LiGa4VO8 in C2/m
functional: r2SCAN+U
principal component of the electric field gradient at the lithium site: 0.119 ×10²¹ V/m²
Li-site field-gradient asymmetry parameter: 0.10
magnitude of the Li quadrupole coupling constant: 0.116 MHz
position of the highest-frequency peak in the lithium NQR spectrum: 0.058 MHz
principal component of the electric field gradient at the vanadium site: -6.33 ×10²¹ V/m²
V-site field-gradient asymmetry parameter: 0.70

Fe2O3 in P-6m2
functional: r2SCAN+U
magnetization allowing for noncollinear spins: 0.00 T
net magnetisation per magnetic atom with non-collinear spins allowed: 0.00 μ_B

Nb3Fe5B2 in P4/mbm
functional: r²SCAN
atomic volume: 12 Å³ per atom

C10H6Br2AgI4N2 in P-1, at 3 GPa
functional: rVV10
remark: doubtful: it relaxed to a cell whose proportions differ from the given one's by over 8%
density of states within about 0.4 eV of the Fermi energy: 0.147 states/eV per atom

Mg2Ga13 in R-3m
functional: r²SCAN
mean atoms-in-molecules (AIM) basin volume for Mg: 6.9 Å³
mean atoms-in-molecules (AIM) basin volume for Ga: 21.5 Å³

Ta2WMoC4 in Pmm2, on the lattice of Ta2WMoN4
functional: LDA
density of states within about 0.2 eV of the Fermi energy: 0.532 states/eV per atom

HfSn2S3Se3 in R3, two-dimensional crystal, 1 layer
functional: HSE06+BSE
E_b (lowest direct exciton): 0.600 eV
spectral position of the lowest-energy bright exciton: 1.114 eV

Sc6ZnSb2 in P-62m, 121Sb Mössbauer parameters
functional: r²SCAN
Sb isomer shift δ (vs. InSb): 1.86 mm/s
eQV_zz(Sb): -0.54 mm/s
principal component of the electric field gradient at the antimony site: 1.22 ×10²¹ V/m²
Sb-site field-gradient asymmetry parameter: 0.00

C8H6ClN3O in P-1
functional: HSE06
calculated electronic band gap: 4.3 eV

BaPdPtZn in R3m
functional: r²SCAN
magnitude of the Pd quadrupole coupling constant: 162 MHz
position of the highest-frequency peak in the palladium NQR spectrum: 48.7 MHz
principal component of the electric field gradient at the zinc site: 9.05 ×10²¹ V/m²
Zn-site field-gradient asymmetry parameter: 0.00
magnitude of the Zn quadrupole coupling constant: 26.7 MHz
position of the highest-frequency peak in the zinc NQR spectrum: 8.01 MHz

ScHfPt4Si2 in Amm2
functional: vdW-DF3-opt2
density of states within about 0.2 eV of the Fermi energy: 0.331 states/eV per atom

α-Ta(110) on orthorhombic ZrGeTe4(010)
functional: r2SCAN+rVV10
remark: this method failed a lab check: work of separation
W_sep: 2.06 J/m2

FeTi4S8 in C2/m, 2p3/2 core orbital of iron
functional: HSE06
XPS binding energy referenced to E_F: 705.14 eV

BaSb2O6 in P4/mmm
functional: r²SCAN
remark: without LO-TO splitting
highest Γ-point phonon frequency: 921 cm⁻¹

Y3Ru2Al9 in Immm
functional: r²SCAN
modulus of elasticity in shear: 72.6 GPa
E-modulus: 177 GPa
Poisson's ratio (μ): 0.22
D_calc: 4.63 g/cm³
bulk modulus: 104 GPa
universal anisotropy index A^U: 0.15

zircon GdVO4, 2p3/2 core orbital of vanadium
functional: HSE06
BE relative to the VBM: 513.87 eV

Ti6V2Mo in P-1
functional: r²SCAN
elastic constant C11: 195 GPa
elastic constant C12: 79.6 GPa
elastic constant C13: 72.4 GPa
elastic constant C22: 196 GPa
elastic constant C23: 102 GPa
elastic constant C33: 179 GPa

ScGa2AlN4 in Pmm2
functional: r2SCAN+rVV10
remark: doubtful: it includes the strain energy of another functional's geometry
heat of formation: -1.2 eV/atom

SrSc2Ga4 in Immm
functional: r²SCAN
imaginary part of the dielectric constant due to interband transitions at 3 eV: 12
imaginary part of the dielectric constant due to interband transitions at 5 eV: 9.1

TaNi6Cd in P4/mmm
functional: GGA-PBEsol
heat of formation: -0.2 eV/atom

RbRuAsO6 in P312
functional: r²SCAN
As–O nearest-neighbor distance: 1.85 Å
Ru–O nearest-neighbor distance: 1.90 Å
Rb–O nearest-neighbor distance: 2.93 Å

Nb3AlC2 in P63/mmc
functional: r²SCAN
free-carrier plasma frequency: 2.4 eV
root-mean-square Fermi velocity: 0.33 ×10⁶ m/s
Fermi-level density of states g(E_F) summed over spin: 0.26 per eV per atom
dimensionless electron–phonon coupling (EPC) strength λ: 0.40
electron-phonon coupling parameter for transport: 0.38
energy below which phonons contribute 50% of the transport coupling constant λ_tr: 27 meV

CaLa2ZrO6 in R-3
functional: r²SCAN
compression modulus: 103 GPa

CaPd2P in Cmcm
functional: r²SCAN
heat of formation: -0.9 eV/atom

TiGa6 in P63/mmc, Nb substituting for Ti, 1 in 6
functional: r2SCAN+D3(BJ)-ATM
density of states within about 0.4 eV of the Fermi energy: 0.383 states/eV per atom

Cu2MgSiS4 in I-42m, nitrogen on the sulfur site
functional: r2SCAN with HSE06 band edges
remark: further charges may be stable
number of unpaired electrons per defect of charge 0: 1
number of unpaired electrons per defect of charge -1: 0.00

Gd2YNi3Al3 in Amm2
functional: r²SCAN
Gd 5d contribution to N(E_F) in states per eV per Gd atom: 0.67
Gd 4f contribution to N(E_F) in states per eV per Gd atom: 0.039
Y 4d contribution to N(E_F) in states per eV per Y atom: 0.67
Ni 3d contribution to N(E_F) in states per eV per Ni atom: 0.42
Al 3p contribution to N(E_F) in states per eV per Al atom: 0.56

Sc3TaO7 in Cmcm
functional: r²SCAN
Pugh ratio (K/G): 1.88
longitudinal wave speed c_L: 7.53 km/s
sound velocity v_T (shear mode): 4.20 km/s
Debye sound velocity v_D: 4.68 km/s
Debye temp.: 618 K
theoretical minimum κ_L: 1.7 W/(m·K)

CaPd2PtB in P4mm
functional: r²SCAN
ħω_p (intraband, unscreened): 4.89 eV
minimum unscreened plasma energy over polarizations: 4.08 eV
lowest plasmon energy: 9.02 eV
α_s (opaque sample): 42 %
daylight transmittance of a 10 nm film: 21 %
hyperbolic bandwidth: 0.00 eV

Y3Mg3Pt2Cu in P-62m
functional: r²SCAN
atomic volume: 21 Å³ per atom

Mg2TiNb2In in Cm, 2 + 2 superlattice
functional: PET-OMat-S (machine-learned potential)
atomic volume: 20 Å³ per atom

Ti4Ru5Zn in P4/mmm
functional: r²SCAN
Ti 3d contribution to N(E_F) in states per eV per Ti atom: 0.35
Ru 4d contribution to N(E_F) in states per eV per Ru atom: 0.34
Zn 3d contribution to N(E_F) in states per eV per Zn atom: 0.033